r²SCAN gives the potassium platinum germanide K2Pt2Ge in C2221 an elastic shear modulus of 21 GPa and a Young's modulus E of 54 GPa. r²SCAN predicts that Sr4Al6O12Te sodalite has an elastic shear modulus of 38.7 GPa, a Young's modulus E of 101 GPa, a Poisson coefficient of 0.31, a theoretical density of 3.33 g/cm^3, a B of 87.5 GPa and an A^U of 0.50. r2SCAN+rVV10 gives InGeTe3 in P-31m an elastic shear modulus of 15 GPa and a Young's modulus E of 39 GPa. r²SCAN gives V2MnNi9 intermetallic in P4/mmm an elastic shear modulus of 108 GPa, a Young's modulus E of 279 GPa, a Poisson coefficient of 0.29, a theoretical density of 8.63 g/cm^3, a B of 218 GPa and an A^U of 0.66.